When Na2CaVO(PO4)2 in Pnma (at 600 K) is calculated with r2SCAN+U, the frequency below which phonons contribute 50% of κL in 100 nm grains is 72 cm⁻¹ and the frequency below which phonons contribute 90% of κL in 100 nm grains is 257 cm⁻¹.